Calculated properties

compound  symmetry  theory  n∞  high-frequency dielectric constant  n at 589 nm  birefringence in the long-wavelength limit  refractive-index anisotropy at 589 nm  absorption threshold for vertical transitions at α = 1 μm⁻¹ [eV]
CsKAu4P2  I-4m2  r2SCAN+rVV10 shifted to the HSE06 gap  3.15  9.92  3.45  0.414  2.536  1.25